DFT results

Calculations on Mg14SnBi (P-6m2) with DFT (r2SCAN) yield a ρ_calc of 3.02 g/cm3, a formation energy with respect to competing phases of 61 meV atom⁻¹, a cohesive energy of 1.88 eV/atom and a density of states at the Fermi energy of 0.38 per eV per atom.